Simulation summary

* NaCu6Se4 (R-3m): r²SCAN+rVV10 volume of the conventional unit cell (hexagonal axes) 571.9 Å³, number of atoms in the cell 33
* Ag2HgSnS4 (I-42m): HISS volume of the conventional unit cell (16 atoms) 392.9 Å³
* FeC6O3SCl2 (P-1): r²SCAN+rVV10 volume of the conventional unit cell (52 atoms) 861.6 Å³
* Ga5AlP3N3 (P3m1): DFT (r2SCAN) volume of the conventional unit cell (Z = 1) 187.3 Å³, volume per atom 15.61 Å³
* Mg14FeSn (P-6m2): DFT (r2SCAN) volume of the conventional unit cell (16 atoms) 344.8 Å³, volume per atom 21.55 Å³
* wurtzite CdO (P63mc): DFT (PBEsol) volume of the conventional unit cell (Z = 2) 64.34 Å³, volume per atom 16.08 Å³
* manganese(II) hexafluorotitanate (P-1): hybrid DFT (HSE06) volume of the conventional unit cell (Z = 1) 125.6 Å³
* Pb5MgTe3Se3 (P4/mmm): DFT (PBEsol) volume of the conventional unit cell (12 atoms) 360.1 Å³
* Ga2Al3 (R-3m): DFT (r2SCAN) volume of the conventional unit cell (hexagonal axes) 246.1 Å³, number of formula units Z 3, volume per atom 16.41 Å³
* Sr2HfTaO6 (I4/m): DFT (r2SCAN) volume of the conventional unit cell (20 atoms) 267.3 Å³
* Ca6SnSiO2 (Pmma): SevenNet-l3i5+D3(BJ) (machine-learned potential) volume of the conventional unit cell 422.7 Å³, number of formula units Z 2, volume per atom 21.13 Å³
* Ni3FeSi4 (R3): DFT (PBEsol) volume of the conventional unit cell (hexagonal axes, 24 atoms) 262.0 Å³, volume per atom 10.92 Å³
* CaYbZn4 (Imm2): DFT (r2SCAN) volume of the conventional unit cell (12 atoms) 241.2 Å³
* MgFe2Mo2O8Cl2 (C2/m): r²SCAN+U volume of the conventional unit cell (Z = 2) 501.9 Å³, volume per atom 16.73 Å³
* Sm2O2Se (P-3m1): DFT (r2SCAN) volume of the conventional unit cell 93.45 Å³, number of formula units Z 1
* Hf2TaRu5B2 (P4/mbm): DFT (r2SCAN) volume of the conventional unit cell (20 atoms) 273.2 Å³, volume per atom 13.66 Å³